* Mg₅Se₄S (space group Immm, No. 71): r2SCAN ε(0) 17.4
* Bi₂Sb₂TeSe₅ (space group P1̄, No. 2): r2SCAN+rVV10 exfoliation energy 16.4 meV Å⁻²
* Ni₂Ge₃O₈ (space group P2₁/c, No. 14): r2SCAN+U volume 11.0 A^3/atom
* K2Ca(SeO3)2 (space group R-3m): HSE06 calculated electronic band gap 5.81 eV
* Sr₂ScAg₃Sn₄ (space group P4̄m2, No. 115): r2SCAN minimum silver–tin bond distance d_min 2.73 Å, minimum scandium–tin bond distance d_min 2.89 Å, minimum strontium–silver bond distance d_min 3.49 Å
* KLi₂PbF₈ (space group P1̄, No. 2): r2SCAN number of electrons in occupied 2p states per F atom 5.6, mean energy of the filled fluorine 2p states measured from the valence band edge -1.68 eV
* Zn₃Mn₃(AsO₄)₄ (space group P2₁/c, No. 14): r2SCAN+U shifted to the HSE06 gap refractive index at 589 nm normal to the bc plane 1.80, n_b(589 nm) 1.84, index of refraction for c-polarized light (589 nm) 1.85
* SrPtH₂ (space group R3̄m, No. 166): PBEsol lowest optical phonon frequency at Γ (imaginary shown as negative) 89.27 cm-1
* ScMnFe (space group Imma, No. 74): r2SCAN volume dependence of the magnetic moment, ∂ln m/∂ln V 1.31, bulk modulus under hydrostatic loading 74.0 GPa
* InGa4Al (space group C2/m): r2SCAN volume 20.7 A^3/atom
* GaAl₃As₄ (space group P4̄3m, No. 215): r2SCAN dimensionless Fröhlich hole–LO-phonon coupling strength 0.27, electron Fröhlich coupling constant 0.14
* Sc₆O₅ (space group C2/m, No. 12), spin-orbit: if heavy: r2SCAN α²F-weighted log-average phonon energy from r2SCAN, including any correction for SOC 26.5 meV, intrinsic London penetration depth from r²SCAN, with any correction for spin-orbit coupling 83 nm, ξ_clean (r²SCAN, incl. spin-orbit coupling correction, if any) 27 nm, relative spread of the superconducting gap over the Fermi surface (r2SCAN, with any SOC correction) 29 %, product λ⟨ω²⟩ of EPC constant and mean square phonon frequency in r2SCAN, with any SOC correction 740 meV², thermodynamic critical field H_c at 0 K 116 mT
* Mg2RhP (space group Amm2): r2SCAN compression modulus 84 GPa
* Ba₄Y₂Cu₆O₁₃ (space group Pmmm, No. 47), 300 K: r2SCAN median mean free path of heat-carrying phonons 4.6 nm, median heat-carrier speed 2.4 km s⁻¹, κ-weighted median phonon relaxation time 2.9 ps
* wolframite-type GaTaO₄, vacant Ta site, growth conditions most conducive to defect formation: r2SCAN with HSE06 band edges (remark: further charges may be stable) charge-state +3 formation energy (E_F at the VB maximum) 3.92 eV, charge-state +2 formation energy (E_F at the VB maximum) 4.90 eV, charge-state +1 formation energy (E_F at the VB maximum) 6.24 eV, charge-state 0 formation energy (E_F at the VB maximum) 7.42 eV, charge-state -1 formation energy (E_F at the VB maximum) 9.46 eV, charge-state -2 formation energy (E_F at the VB maximum) 12.52 eV
* Pt0.952Nb0.048Se2 (space group P-3m1), random alloy: r2SCAN+rVV10 ΔH_mix 17.4 meV/atom, interaction parameter of mixing Ω_mix 1.154 eV per shared site, crystal density 8.96 g/cm3, volume expansion relative to Vegard's rule 1.4 %
* In₇Cr₉S₂₄ (space group Cm, No. 8): r2SCAN DOS effective mass m_d* of the conduction band 0.70 m_e, N_c at room temperature 1.5e+19 per cm³, ΔE to next CB (same spin) 0.31 eV, hole eff. mass 3.2 m_e, valence-band density-of-states effective mass 2.9 m_e, effective density of states in the valence band at room temperature 1.2e+20 per cm³
* Y3Mg3PdPt2 (space group P-62m): r2SCAN bulk resistivity times mean free path along the axis where the product is largest 23.9 ×10⁻¹⁶ Ω m²
* CaMg₂Pt (space group Cmcm, No. 63): r2SCAN electric field gradient (EFG) V_zz at calcium nuclei 3.25 ×10²¹ V/m², asymmetry parameter η of the Ca EFG tensor 0.74, abs(C_Q) for Ca 3.20 MHz, highest Ca NQR frequency 0.646 MHz, electric field gradient (EFG) V_zz at magnesium nuclei 1.29 ×10²¹ V/m², asymmetry parameter η of the Mg EFG tensor 0.77
* MgCd₂Cl₆ (space group C2/m, No. 12): LDA (remark: doubtful: it includes the strain energy of another functional's geometry) E_f -1.51 eV atom⁻¹
* HoFe4Al8 (space group I4/mmm): r2SCAN Ho 5d partial density of states at the Fermi level per eV per Ho atom 0.51, Fe 3d partial density of states at the Fermi level per eV per Fe atom 0.87, Al 3p partial density of states at the Fermi level per eV per Al atom 0.18
* NiZnAl4 (space group I41/amd): r2SCAN average interband ε₂ between 800 and 2500 nm 13
* BaAuSn₃ (space group I4mm, No. 107): HISS density of states N(E) averaged over approximately E_F ± 0.2 eV 0.183 states/eV per atom
* TlNiSO4 (space group P21/m): r2SCAN+U energy above hull (E_hull) 172 meV/atom, crystal density 5.38 g/cm3, DFT+SOC formation energy -1.218 eV atom⁻¹
* YRu4P3 (space group P4/mmm): r2SCAN shear elastic modulus 88.6 GPa, Young modulus 229 GPa, Poisson coefficient 0.29, crystal density 8.10 g/cm3, bulk modulus under hydrostatic loading 182 GPa, universal elastic anisotropy (A_U) 0.83
* CaCu₉Ge₄ (space group I4/mcm, No. 140): r2SCAN Ca 3d partial density of states at the Fermi level per eV per Ca atom 0.27, Cu 3d partial density of states at the Fermi level per eV per Cu atom 0.062, Ge 4s partial density of states at the Fermi level per eV per Ge atom 0.027, Ge 4p partial density of states at the Fermi level per eV per Ge atom 0.24
* BeS (space group P4₂/mnm, No. 136), (110) face, half a plane of Be₂S₂ termination above Be: r2SCAN direction-averaged surface stress (tensile positive) 0.4 N/m
* amorphous SiCN:H (81 at.% Si, 5 at.% C, 7 at.% N and 7 at.% H, density 2.258 g/cm³): r2SCAN+rVV10 (remark: a learned potential made the glass; this method failed its lab check; its conductivities tend to be low) k_AF (T = 100 K) 0.403 W/m-K, k_AF (T = 150 K) 0.533 W/m-K, k_AF (T = 200 K) 0.609 W/m-K, k_AF (T = 250 K) 0.654 W/m-K, k_AF (T = 400 K) 0.713 W/m-K, k_AF (T = 500 K) 0.729 W/m-K
* Hf₂Si₃ (space group Pmmn, No. 59): r2SCAN E_f -0.68 eV atom⁻¹
* MgAl2Te3Se (space group P1): r2SCAN+rVV10 shear elastic modulus 17.9 GPa, Young modulus 45.5 GPa, Poisson coefficient 0.27, crystal density 4.21 g/cm3, bulk modulus under hydrostatic loading 33.2 GPa, universal elastic anisotropy (A_U) 1.3
* MgSeO₃·6H₂O (space group R3, No. 146): r2SCAN+rVV10 ⟨V_Bader⟩(Mg) 4.7 Å3, ⟨V_Bader⟩(H) 1.6 Å3, ⟨V_Bader⟩(Se) 17.1 Å3, ⟨V_Bader⟩(O) 17.4 Å3
* SrZn₂ (space group Imma, No. 74): r2SCAN average on-site IFC (Sr) 60 N/m, average on-site IFC (Zn) 46 N/m